Simulation summary

At the r²SCAN level, Eu4Ir (space group I41/amd) shows a shear modulus G of 14.5 GPa, a Young's modulus E of 36.8 GPa, a Poisson's ratio (μ) of 0.26, a theoretical density of 7.67 g cm⁻³, a bulk modulus (K) of 25.3 GPa and an A^U of 0.32.